Calculated properties

| Formula | Symmetry | Functional | Result |
|---|---|---|---|
| Fe₃Ru₆TiHf₂C₃ | C2/m, monoclinic | r2SCAN | unit cell volume (30 atoms) 372.2 Å³ |
| Ta₂CaO₄ | Pbcm, orthorhombic | HSE06 | volume of the conventional unit cell 348.9 Å³; number of formula units Z 4 |